Computed values

At the r2SCAN+U level, Sr3AcMn2O8 (Amm2) (evaluated at temperature T = 300 K) shows a frequency below which heat is carried (50%) of 66 cm-1 and a frequency below which heat is carried (90%) of 364 cm-1.
According to DFT (LDA), Lu4O (Pm-3m) (remark: doubtful) has a density of states within about 0.2 eV of the Fermi level of 0.979 states/eV per atom.
According to DFT-r2SCAN, SrPdIn4 (Cmcm) (remark: metallic, and in good metals electrons carry most of the heat) has an electronic thermal conductivity by Wiedemann Franz at 300 K of 36 W/(m K), a bulk over shear modulus of 1.99, a longitudinal sound speed of 3.58 km/s, a transverse sound speed of 1.96 km/s, a mean sound speed of 2.19 km/s, a Debye temperature of 224 K and a minimum lattice thermal conductivity of 0.49 W/(m K).
According to r2SCAN+rVV10, amorphous silicon magnesium oxynitride (Mg/(Si+Mg) = 0.13, N/(N+O) = 0.8) (remark: a learned potential made the glass) has a Cahill-Pohl minimum thermal conductivity at 300 K of 1.5 W/(m K), a Cahill-Pohl minimum thermal conductivity at high temperature of 2.2 W/(m K), a longitudinal speed of sound of 9.27 km/s and a transverse speed of sound of 5.37 km/s.
At the DFT-HSE06 level, Pt5Ge (C2/m) shows a calculated band gap of 0.00 eV.
At the r2SCAN+rVV10 shifted to the HSE06 gap level, Na2ThTe3 (C2/m) shows a refractive index at 589 nm (perpendicular to the ab plane) of 2.79, a refractive index at 589 nm (along b) of 2.97 and a refractive index at 589 nm (along a) of 2.99.
According to r2SCAN+rVV10, CrSeI (Pmmn) has a bulk modulus of 28 GPa.
According to r2SCAN+U, Li2RaMnV2O8 (P-3) has a mean electron mass of 11.00 m_e.